DFT (r2SCAN) predicts that ScGeV2N2 (P63/mmc) has a net magnetic moment of 0.00 μB per formula unit.